Crystal, Symmetry, Case, Method, Result
C40 TaSi2, P6422, "Si and Ta on each other's sites, charge: 0", r2SCAN meta-GGA, defect formation energy E_form of a closely spaced antisite pair 4.89 eV
Sr₃Au₄Sn₇, C2/m, -, r2SCAN meta-GGA, stiffness matrix element C44 32.1 GPa; stiffness matrix element C55 20.6 GPa; stiffness matrix element C66 26.2 GPa; stiffness matrix element C15 -3.2 GPa; stiffness matrix element C25 -0.8 GPa; stiffness matrix element C35 -1.1 GPa